DFT results

PET-MAD run on InRhY (P-62m), (11-21) surface finished: adsorption energy of whole N2 by a learned potential, which relaxed the structures = -0.48 eV
PET-MAD run on PbCuLa (P63mc), (10-12) surface finished: adsorption energy of whole N2 by a learned potential, which relaxed the structures = -1.03 eV